In4PAsSb2 in Aem2 by GAM → unit-cell volume 1064 Å³, number of formula units Z 4, volume per atom 33.24 Å³
Y2Ge2Te in R-3m by r2SCAN+rVV10 → unit cell volume (hexagonal axes) 369.8 Å³, number of formula units Z 3